First-principles data

Compound & Symmetry & Functional & Result \\
\hline
tetragonal Mg$_{3}$Cu$_{2}$Pb & P4/mmm, No. 123 & DFT-r2SCAN & cell volume 112.1 Å³; number of formula units Z 1; volume per atom 18.69 Å³ \\
α-quartz GeO2 & P3121 & rigid-ion Morse (force field) & volume of the conventional unit cell (9 atoms) 149.6 Å³ \\
cubic NaCuZn$_{2}$H$_{6}$ & Fm$\bar{3}$m, No. 225 & PET-OMat-S (machine-learned potential) & unit-cell volume (40 atoms) 370.7 Å³ \\
cubic CuAgZnIn & F$\bar{4}$3m, No. 216 & r2SCAN+SOC & unit cell volume 258.3 Å³; number of atoms in the cell 16 \\